Formula; Symmetry; Functional; Result
CsTlO₂; R3̄m; M05; calculated E_g^dir 3.492 eV
SbO₂H₅Cl₆; C2/c; r²SCAN+rVV10; calculated SOC-corrected minimum direct gap 2.28 eV
niningerite (MgS); -; r2SCAN; "Mg phonon band center 224 cm-1; S phonon band center 232 cm-1"
ZrTi₂; P6/mmm; r2SCAN; "modulus of rigidity (G) 50 GPa; Young's modulus (Y) 128 GPa"